First-principles data

orthorhombic MnFe6B2 (Immm) by DFT (r2SCAN) → plasma frequency 2.62 eV, rms Fermi velocity ⟨v_F²⟩^(1/2) 2.36 ×10⁵ m/s, ρλ 20.2 ×10⁻¹⁶ Ω m², lowest free-carrier plasma energy 2.34 eV, maximum plasma frequency 2.80 eV, ρλ product along the best axis 16.8 ×10⁻¹⁶ Ω m²